Calculated properties

formula; symmetry; theory; result
gamma′-Ni2Fe2N; -; SevenNet-0 (machine-learned potential); "unit-cell volume (Z = 1) 54.42 Å³; volume per atom 10.88 Å³"
PbCd2SeTe2; No. 44; LDA; unit-cell volume (12 atoms) 418.2 Å³
WTiSe2Te2; No. 187; vdW-DF-C09; "unit-cell volume (6 atoms) 137.0 Å³; volume per atom 22.84 Å³"
Nb4Zn2AgAl6Si3; Pmm2; PBE; "unit-cell volume 253.0 Å³; number of formula units Z 1"
B2 MgAu; No. 221; PBEsol; unit-cell volume (2 atoms) 34.54 Å³
Hf3PbC2Bi; No. 10; r2SCAN; "unit-cell volume 275.9 Å³; number of formula units Z 2"
Pt5Ge; No. 12; r2SCAN; "unit-cell volume 184.6 Å³; number of atoms in the cell 12"
magnesium tantalate; No. 44; HSE06; "unit-cell volume 216.7 Å³; number of formula units Z 2"
Al2BPAs2; No. 156; PET-OMat-S (machine-learned potential); "unit-cell volume 117.1 Å³; number of formula units Z 1"
PdCd3; P63/mmc; PBEsol; unit-cell volume (Z = 2) 154.5 Å³
MgHfNi2Bi2; P-4m2; r2SCAN+rVV10; unit-cell volume (6 atoms) 118.0 Å³
rhombohedral boron carbide; No. 166; optB88-vdW; "unit-cell volume (hexagonal axes) 333.9 Å³; number of formula units Z 9; volume per atom 7.420 Å³"
MnFe2Co9; No. 123; MEAM (force field); "unit-cell volume 135.3 Å³; number of formula units Z 1"
Sc2AsSe; No. 166; r2SCAN; "unit-cell volume (hexagonal axes, Z = 3) 246.1 Å³; volume per atom 20.51 Å³"
rock-salt yttrium antimonide; No. 225; r2SCAN+rVV10; unit-cell volume (Z = 4) 236.5 Å³
CoNiGeSi; Pmm2; SevenNet-l3i5 (machine-learned potential); "unit-cell volume (12 atoms) 147.8 Å³; volume per atom 12.31 Å³"